Calculated properties

Task: estimate the DFT (r2SCAN) result for YRu3Si2 [P6/mmm, hexagonal].
Answer: ω_max(Γ) without LO-TO splitting 441 cm⁻¹, frequency of the lowest-lying optical mode 93 cm⁻¹ and Y vibrational wavenumber (in phase with its own images) 110 cm⁻¹

Task: estimate the DFT-PBE result for PdPtZn [Pnma, orthorhombic].
Answer: formation energy per atom -0.42 eV atom⁻¹

Q: What does DFT (r2SCAN) give for KPt2Cu2Sb2 [R-3m, rhombohedral]?
A: The mass per unit volume is 8.77 g/cm³, the ΔE vs. competing phases is 67 meV/atom, the cohesion energy is 3.93 eV atom⁻¹ and the total density of states (TDOS) at E_F is 0.34 per eV per atom.

Task: estimate the PBEsol+SOC result for ordered Hf0.25Zr0.75O2 [P-4m2, tetragonal] (under biaxial strain of -2.4% in the (001) plane, other dimensions fixed).
Answer: theoretical band gap 4.15 eV